Simulation summary

According to PBEsol+DMFT, SmNiO3 (Pm-3m) (started as P4/mmm) has a largest lasting moment of a d shell in the paramagnet of 0.437 μB, a largest instantaneous moment of a d shell of 1.297 μB and a mass enhancement of the quasiparticles of 2.334.